Crystal	Space group	Theory	Result
W₂MnYO₈	P1̄, #2	r²SCAN+U	unit cell volume (Z = 2) 291.6 Å³; volume per atom 12.15 Å³
AuPdSc₂	Fm3̄m, #225	WC	volume of the unit cell 292.4 Å³; number of formula units Z 4
SrBiTaO6	P-31c	r2SCAN	cell volume V (18 atoms) 275.0 Å³
Cr₂GeC MAX phase	P6₃/mmc, #194	optB86b-vdW	unit-cell volume (8 atoms) 88.72 Å³
LuCoAl2	Cmcm	PBEsol	conventional cell volume 262.4 Å³; number of formula units Z 4
Ni₂SiO₄ spinel	-	AM05	unit-cell volume 516.3 Å³; number of atoms in the cell 56
PtZrS₄	P2/c, #13	HSE06+D3	cell volume (Z = 2) 258.6 Å³
WTi₁₂Zr₃Ba₁₆O₄₈	R3m, #160	r²SCANh	volume of the conventional unit cell (hexagonal axes) 3187 Å³; number of formula units Z 3; volume per atom 13.28 Å³
Pt₄SiGe₃	Cm, #8	PET-OMAD-S (machine-learned potential)	unit cell volume 268.9 Å³; number of formula units Z 2
KCr2SbO6	P63/m	r2SCAN	volume of the conventional unit cell 302.4 Å³; number of formula units Z 2; volume per atom 15.12 Å³
AlWO₄	P2₁/c, #14	BEEF-vdW	cell volume V (Z = 2) 125.6 Å³; volume per atom 10.46 Å³
SnGa₂MgN₄	Pmm2, #25	r2SCAN	conventional cell volume (Z = 1) 96.43 Å³
BeNb₂B₂	P4/mbm, #127	r2SCAN	unit-cell volume 109.7 Å³; number of atoms in the cell 10; volume per atom 10.97 Å³
Mo₅WY₃₆O₇₂	P1̄, #2	r2SCAN	conventional cell volume (114 atoms) 1537 Å³
GeSiO₄	C2, #5	MACE-MPA-0 (machine-learned potential)	unit cell volume (24 atoms) 397.1 Å³; volume per atom 16.54 Å³
Sc₂C	P6₃/mmc, #194	MS-B86bl	unit cell volume (6 atoms) 111.0 Å³
ZnCd₅Te₄Se₂	Cm, #8	PET-OMat-S (machine-learned potential)	volume of the unit cell (Z = 2) 790.7 Å³
In₂AgLiS₄	I4̄, #82	PBEsol	unit-cell volume 370.1 Å³; number of formula units Z 2
Zr₂O₃	Pnma, #62	PBE	unit cell volume 227.0 Å³; number of formula units Z 4
ZnO	F-43m	PET-OMAD-S (machine-learned potential)	unit-cell volume 94.35 Å³; number of formula units Z 4
InGa4P5	R3m	CHGNet 0.3.0 (machine-learned potential)	volume of the conventional unit cell (hexagonal axes) 650.8 Å³; number of atoms in the cell 30; volume per atom 21.69 Å³
GaInPSb	Pmc2₁, #26	LDA	unit-cell volume 210.2 Å³; number of formula units Z 2; volume per atom 26.27 Å³
GaRuAg	Pmmm, #47	SOGGA	unit cell volume 52.81 Å³; number of atoms in the cell 3
Ca₂Sr₃O₅	P4/nmm, #129	r2SCAN	volume of the conventional unit cell 1272 Å³; number of atoms in the cell 80; volume per atom 15.90 Å³
NiCo₃Fe₄	Im3̄m, #229	EAM (force field)	conventional cell volume (Z = 2) 182.5 Å³
Hf₂YN₃	P3̄m1, #164	MACE-MPA-0 (machine-learned potential)	volume of the conventional unit cell 74.87 Å³; number of atoms in the cell 6
Ga₂La₂SrO₇	I4/mmm, #139	r2SCAN	unit-cell volume 307.0 Å³; number of atoms in the cell 24
LuScTe	P4/nmm	SOGGA	cell volume V (Z = 2) 137.5 Å³
C	R3̄m, #166	r²SCAN+rVV10	conventional cell volume (hexagonal axes) 107.9 Å³; number of atoms in the cell 12; volume per atom 8.988 Å³
CdGa2AsPO7	R3	SevenNet-0+D3(BJ) (machine-learned potential)	conventional cell volume (hexagonal axes, 36 atoms) 528.6 Å³; volume per atom 14.68 Å³
CaKSb	F4̄3m, #216	r²SCAN+rVV10	cell volume (12 atoms) 462.0 Å³; volume per atom 38.50 Å³
Cs₂Te₅	C2/m, #12	PET-MAD-S 1.6 (machine-learned potential)	cell volume 602.9 Å³; number of formula units Z 2; volume per atom 43.06 Å³